{"formula": "TmPdSn", "sg": "Pnma, no. 62", "xc": "DFT-r2SCAN", "EFG tensor eigenvalue Vzz for Pd [×10²¹ V/m²]": 4.73, "η of the EFG at Pd": 0.21, "absolute value of eQV_zz/h at the palladium nucleus [MHz]": 75.5, "highest zero-field quadrupole resonance frequency of the Pd nuclei [MHz]": 22.5, "EFG tensor eigenvalue Vzz for Sn [×10²¹ V/m²]": 12.1, "η of the EFG at Sn": 0.03}
{"formula": "ZnGaAsS", "sg": "R3m", "case": "C on As's site, in the growth that favours it most", "xc": "r²SCAN with HSE06 band edges", "charge-state 0 formation energy (EF at the VB maximum) [eV]": 2.18, "charge-state -1 formation energy (EF at the VB maximum) [eV]": 2.22}